Calculated properties

At the r²SCAN level, IrFeBaP2 in I-4m2, tetragonal shows a worst-axis resistivity scaling figure of merit ρ0 × λ of 38.5 ×10⁻¹⁶ Ω m².